Computed values

SiGa [#119]
functional: WC
unit cell volume: 67.77 Å³
number of formula units Z: 2

GaRu₃Ta₂ [#123]
functional: r2SCAN
unit cell volume (Z = 1): 90.00 Å³

InScGa₂N₄ [#99]
functional: PBEsol
unit cell volume: 86.38 Å³
number of formula units Z: 1

GaAl₂Co₃Mn₃Ta₃ [#44]
functional: PBEsol
unit cell volume: 304.1 Å³
number of atoms in the cell: 24